DFT results

formula  space group  theory  unit cell volume [Å³]  number of formula units Z
Hf4Co2NiPd  Pmm2, #25  r²SCAN  261.0  2
Li2TaNbO6  Pmm2  GGA-PBE  127.5  1